First-principles data

1. Pt-Ga-Sn compound Pt2GaSn (No. 11): r2SCAN (remark: metallic, and in good metals electrons carry most of the heat) bulk modulus divided by modulus of rigidity 2.60, longitudinal sound velocity vL 4.04 km/s, transverse wave speed cT 2.04 km/s, average sound velocity 2.28 km/s, Debye temperature (ΘD) 259 K, minimum lattice contribution to the thermal conductivity 0.65 W m-1 K-1
2. UPdGe (Pnma): r2SCAN (remark: metallic, and in good metals electrons carry most of the heat) bulk modulus divided by modulus of rigidity 2.24, longitudinal sound velocity vL 3.77 km/s, transverse wave speed cT 1.99 km/s, average sound velocity 2.23 km/s, Debye temperature (ΘD) 244 K, minimum lattice contribution to the thermal conductivity 0.58 W m-1 K-1
3. zinc cobalt fluoride Zn2CoF6 (No. 146): r2SCAN+U bulk modulus divided by modulus of rigidity 2.41, longitudinal sound velocity vL 4.82 km/s, transverse wave speed cT 2.49 km/s, average sound velocity 2.79 km/s, Debye temperature (ΘD) 359 K, minimum lattice contribution to the thermal conductivity 1.0 W m-1 K-1
4. potassium gallium antimonide KGaSb4 (No. 62): r2SCAN+rVV10 bulk modulus divided by modulus of rigidity 1.41, longitudinal sound velocity vL 3.17 km/s, transverse wave speed cT 1.91 km/s, average sound velocity 2.12 km/s, Debye temperature (ΘD) 197 K, minimum lattice contribution to the thermal conductivity 0.38 W m-1 K-1